We ran DFT (r2SCAN) on tetragonal BInSb₂ [#115] and found that its cell volume (4 atoms) is 103.8 Å³. When Li2AgAs [F-43m] is calculated with r2SCAN+rVV10, the cell volume (Z = 4) is 245.3 Å³ and the volume per atom is 15.33 Å³. When rhombohedral Cu₃Ni₂Ti [#160] is calculated with DFT-LDA, the cell volume (hexagonal axes) is 207.3 Å³ and the number of atoms in the cell is 18. We ran optB88-vdW on trigonal PbTe₂Zn [#156] and found that its cell volume is 152.7 Å³ and its number of atoms in the cell is 4. When Mg3Au13 [P4mm] is calculated with DFT (r2SCAN), the cell volume is 277.3 Å³, the number of atoms in the cell is 16 and the volume per atom is 17.33 Å³. When triclinic Ag₂NbRbS₄ [#1] is calculated with r2SCAN+rVV10, the cell volume is 437.6 Å³, the number of atoms in the cell is 16 and the volume per atom is 27.35 Å³. When BaTa8O14 [Pbam] is calculated with DFT (r2SCAN), the cell volume (Z = 2) is 572.7 Å³. When orthorhombic AlLaO₃ [#63] is calculated with DFT (r2SCAN), the cell volume is 888.6 Å³ and the number of formula units Z is 12. When trigonal AsInO₄ [#152] is calculated with DFT (PBEsol), the cell volume is 273.1 Å³ and the number of atoms in the cell is 18. When Cs2HfI6 [Fm-3m] is calculated with SevenNet-0 (machine-learned potential), the cell volume is 1725 Å³ and the number of formula units Z is 4. We ran DFT (r2SCAN) on orthorhombic Ag₂LiMgSc₄ [#38] and found that its cell volume (Z = 2) is 333.5 Å³. When tetragonal Al₂NiRh [#123] is calculated with SevenNet-l3i5 (machine-learned potential), the cell volume is 52.04 Å³, the number of formula units Z is 1 and the volume per atom is 13.01 Å³. We ran DFT (PBEsol) on zinc blende InP and found that its cell volume is 203.2 Å³ and its number of formula units Z is 4. We ran optB86b-vdW on NbAs2 [C2/m] and found that its cell volume is 218.2 Å³, its number of formula units Z is 4 and its volume per atom is 18.18 Å³. When rhombohedral Cd₅S₂Se₂Te [#160] is calculated with vdW-DF-C09, the cell volume (hexagonal axes, 30 atoms) is 845.9 Å³. We ran GFN1-xTB (tight binding) on Cu6Br2FI3 [P31m] and found that its cell volume is 304.4 Å³ and its number of atoms in the cell is 12. We ran DFT (r2SCAN) on tetragonal Cu₃SbSe₄ [#121] and found that its cell volume (16 atoms) is 362.2 Å³. When rhombohedral Ca₈F₄₈NiPt₇ [#148] is calculated with DFT (r2SCAN), the cell volume (hexagonal axes) is 2759 Å³ and the number of atoms in the cell is 192. We ran MACE-MPA-0 (machine-learned potential) on cubic Pb₄S₃Te [#221] and found that its cell volume is 236.7 Å³ and its number of formula units Z is 1. When barium monoferrite (BaFe₂S₄) [#87] is calculated with DFT (r2SCAN), the cell volume is 321.3 Å³ and the number of formula units Z is 2. We ran PET-MAD-S 1.6 (machine-learned potential) on monoclinic Ag₃Cs₄LiTe₈Ti₂ [#5] and found that its cell volume is 1303 Å³ and its number of formula units Z is 2. We ran DFT (PBEsol) on orthorhombic CdNa [#59] and found that its cell volume is 96.39 Å³ and its number of atoms in the cell is 4. We ran SevenNet-0 (machine-learned potential) on tetragonal Al₂RuTi₃ [#123] and found that its cell volume (6 atoms) is 94.58 Å³. When delta′-LiAl3 [Pm-3m] is calculated with DFT (PBEsol), the cell volume (Z = 1) is 64.06 Å³ and the volume per atom is 16.02 Å³. When orthorhombic BaEr₂O₅Zn [#62] is calculated with BLYP, the cell volume (36 atoms) is 517.0 Å³. When trigonal NbSe₈Ta₃ [#164] is calculated with BEEF-vdW, the cell volume is 284.4 Å³ and the number of formula units Z is 1. When tetragonal GeSn₃ [#115] is calculated with DFT (r2SCAN), the cell volume is 128.2 Å³ and the number of atoms in the cell is 4. We ran DFT (PBE) on orthorhombic NiPtSi₂ [#31] and found that its cell volume is 111.0 Å³ and its number of formula units Z is 2. When trigonal Ni₂O₅Rh₂ [#150] is calculated with r2SCAN+U, the cell volume is 542.7 Å³, the number of atoms in the cell is 54 and the volume per atom is 10.05 Å³. When rhombohedral Li₈O₆Y [#148] is calculated with DFT (r2SCAN), the cell volume (hexagonal axes) is 426.2 Å³ and the number of atoms in the cell is 45. We ran DFT (PBE) on trigonal N₂NbTa [#164] and found that its cell volume (8 atoms) is 85.91 Å³. We ran PBE+U on trigonal Cu₆F₁₈MnV₂ [#164] and found that its cell volume (27 atoms) is 351.8 Å³.